Computed values

TiWCoNi (Pmmm, orthorhombic); optPBE-vdW; unit-cell volume (4 atoms) 52.88 Å³